Calculated properties

Q: What does HSE06 with spin–orbit coupling give for hole carriers in RhPSe [P2₁3]?
A: The largest ratio of power factor to scattering time at 300 K is 29 ×10¹⁰ W/(m K² s), the largest ratio of power factor to scattering time at 600 K is 66 ×10¹⁰ W/(m K² s) and the largest ratio of power factor to scattering time at 900 K is 100 ×10¹⁰ W/(m K² s).

Task: estimate the r²SCAN with spin–orbit coupling result for hole carriers in ordered Mg₀.₇₅Cd₀.₂₅Se [P4̄3m].
Answer: largest ratio of power factor to scattering time at 300 K 11 ×10¹⁰ W/(m K² s), largest ratio of power factor to scattering time at 600 K 35 ×10¹⁰ W/(m K² s) and largest ratio of power factor to scattering time at 900 K 56 ×10¹⁰ W/(m K² s)